Computed values

At the r²SCAN level, Ti2NbMn4Al (P4/mmm) shows a density of 6.39 g/cm³, a cohesive energy of 4.18 eV/atom and a states at Fermi level of 0.84 per eV per atom.

At the r²SCAN level, Ba3Bi2O7 (I4/mmm) shows a unscreened plasma energy of free electrons of 2.89 eV, a least unscreened plasma energy over polarisations of 0.07 eV, a lowest plasmon of 1.61 eV, an interband onset of 2.74 eV, a width of clear window above plasmon of 1.13 eV and a sunlight absorbed by an opaque piece of 62 %.

At the r2SCAN+U+rVV10 level, Na2TlTiBr6 (P1) shows a field gradient Vzz (Tl) of 3.52 ×10²¹ V/m², a field gradient's asymmetry (Tl) of 0.39, a field gradient Vzz (Ti) of 8.57 ×10²¹ V/m², a field gradient's asymmetry (Ti) of 0.07, a quadrupole coupling size (Ti) of 51.2 MHz and a highest NQR line (Ti) of 11.0 MHz.

According to r²SCAN, TiCuSiAs(113) surface (P4/nmm) has a work function of 4.58 eV.

At the Meep, on r2SCAN with the gap of HSE06 level, TiSn2O4 (P4_2/mbc) (gap: HSE06, wavelength: 248, period: 100, width: 30, height: 150) shows a wire-grid extinction ratio at 248 nm of 29.8 dB and a wire-grid transmittance at 248 nm of 46 %.

According to HSEsol, Ta2MoPd (P4/mmm) has a density of states within about 0.2 eV of the Fermi level of 0.685 states/eV per atom and a mean Fermi velocity of 4.886 10⁵ m/s.

According to r2SCAN+rVV10 shifted to the HSE06 gap, MoBr6 (R-3) has a calculated onset above band gap of 0.03 eV, an onset of direct absorption at 10 per μm of 1.18 eV, a direct absorption at 589 nm of 63 per μm and an efficiency of an ideal solar cell 0.5 μm thick by direct absorption of 24.6 %.

According to SevenNet-l3i5 (machine-learned potential), LuKF4 (P4/mmm) has a shear modulus (Hill average) of 37.85 GPa, a Young's modulus (Hill average) of 95.95 GPa, an elastic constant C11 of 147.8 GPa, an elastic constant C12 of 55.94 GPa, an elastic constant C13 of 28.54 GPa and an elastic constant C33 of 110.5 GPa.

At the HSE level, the (110) surface of Ca5RhPd4 (P4/mmm) (5.0 Å film) (remark: doubtful: it includes the strain energy of another functional's geometry) shows a surface energy of 0.75 J/m2.

At the r²SCAN level, La4NiIr (C2/m) shows a shear modulus of 11.1 GPa, a Young's modulus of 28.9 GPa, a Poisson ratio of 0.30, a density of 6.93 g/cm³, a hydrostatic bulk modulus of 17.9 GPa and a universal anisotropy index of 2.4.

According to r²SCAN, TiVCSi (Pmm2) has a density of states within about 0.2 eV of the Fermi level of 0.594 states/eV per atom.

At the HSE level, LaAcO2Se (I4mm) shows a calculated least direct gap of 3.60 eV, a calculated band gap with spin-orbit coupling of 3.29 eV and a calculated least direct gap with spin-orbit coupling of 3.40 eV.

According to HSE, double perovskite Ba2ScNbO6 has a lowest optical phonon at the zone centre (negative if imaginary) of 107.5 cm⁻¹.

According to r²SCAN, Mg2Pt9Ga (P4/mmm) has a wavelength (dip in reflectance) of 640 nm and a reflectance (dip in reflectance) of 57 %.

According to HSE, CrSn2F6 (P-1) has a sizes of the largest moments within atomic spheres (Cr) of 3.04 μB.

According to GGA-PBEsol, SrCa2As2 (P-3m1) (under biaxial strain of +2.4% in the (0001) plane) has a lowest optical phonon at the zone centre (negative if imaginary) of 97.78 cm⁻¹, a mean electronic relative permittivity of 7.732, a long-wavelength refractive index (mean over directions) of 2.781 and a birefringence (extraordinary less ordinary index) of 0.133.

According to r2SCAN+U, Ba2CoUO6 (Fm-3m) has a largest spin moment within a sphere of 2.61 μB.

At the r²SCAN level, Ba5Zn4Al (P4/mmm) shows a nearest neighbours (Ba–Zn) of 3.51 Å and a nearest neighbours (Ba–Al) of 3.57 Å.

At the r²SCAN level, CaSbF5 (Cc) shows a nearest neighbours (Sb–F) of 1.99 Å and a nearest neighbours (Ca–F) of 2.23 Å.

At the r2SCAN+rVV10 level, KNa2BiI6 (C2) shows a mean Bader basin volume (K) of 21.8 Å³, a mean Bader basin volume (Na) of 10.3 Å³, a mean Bader basin volume (Bi) of 24.7 Å³ and a mean Bader basin volume (I) of 54.7 Å³.

At the r²SCAN level, wurtzite AlAs (P63mc) shows a calculated band gap of 2.12 eV. Experimentally, AlAs (zincblende, F-43m) has a band gap of 2.15 eV (298 K).

According to r2SCAN+rVV10, amorphous Hf0.69Y0.17Si0.09Al0.05O1.89 (remark: a learned potential made the glass) has a density of 8.031 g/cm³, a Young's modulus of 148.927 GPa, a mean coordination of the cations of 6.215, a mean bond length of 2.110 Å and a formation energy of -3.670 eV/atom.

At the r2SCAN+rVV10 with HSE06 band edges level, an AlF3 (10-14)/ScF3 (110) stack shows a valence offset (film less substrate) of -0.558 eV and a conduction offset (film less substrate) of 1.40 eV.

According to r2SCAN+SOC, free carriers (electrons) in Al3BC (P6_3/mmc) (remark: The undoped crystal's own electrons and holes change the coefficient by 10 μV/K or more up to 10¹⁹ per cm³ at 900 K, and the second set's often at heavier doping and lower temperature too. Those values hang on the gap, and on giving electrons and holes the same relaxation time. r2SCAN usually makes a gap too narrow. HSE06 gives these bands a gap of 0.99 eV) has a Seebeck coefficient at 900 K (doping 1e+18 per cm³) of -289 μV/K, a Seebeck coefficient at 900 K (doping 1e+19 per cm³) of -386 μV/K, a Seebeck coefficient at 900 K (doping 1e+20 per cm³) of -212 μV/K and a Seebeck coefficient at 900 K (doping 1e+21 per cm³) of -87 μV/K.

At the r²SCAN level, Y2IrPd3In2 (P3m1) shows a bulk modulus of 116 GPa.

According to r²SCAN, La5AgGa4 (P4/mmm) has a unscreened plasma energy of free electrons of 2.90 eV, a least unscreened plasma energy over polarisations of 2.01 eV, a lowest plasmon of 11.15 eV, a plasmonic quality −ε1/ε2 at 633 nm of 0.28, a sunlight absorbed by an opaque piece of 37 % and a daylight through a 10 nm film of 21 %.

At the r²SCAN level, Mg6Rh5Ir (Immm) shows a plasma frequency of 6.75 eV, a rms Fermi velocity of 7.60 ×10⁵ m/s, a resistivity times mean free path of 8.44 ×10⁻¹⁶ Ω m², a lowest plasma frequency of 6.61 eV, a highest plasma frequency of 6.84 eV and a resistivity times mean free path along best axis of 8.17 ×10⁻¹⁶ Ω m².

According to r²SCAN, Bi5Al2O12 (C2/m) has a net spin moment (with spin-orbit coupling) of 0.99 μB per formula unit.

According to r2SCAN+rVV10, Sc3SnC (Pm-3m) has a calculated band gap of 0.00 eV.

According to r2SCAN+DMFT at 600 K, AlTi3N2 (P63/mmc) has a resistivity's change with a tenth of the assumed scattering rate of 84 %.

According to r²SCAN, Sr2LaIrO6 (R-3) has a vibrational free energy (50 K) of 51 meV/atom, a vibrational free energy (100 K) of 48 meV/atom, a vibrational free energy (200 K) of 34 meV/atom, a vibrational free energy (298 K) of 12 meV/atom, a vibrational free energy (600 K) of -96 meV/atom and a vibrational free energy (1000 K) of -296 meV/atom.

According to HSE, a randomly mixed alloy of CuxAg1−xInTe2 (x = 0.9) (I-42d) has a calculated band gap of 1.01 eV.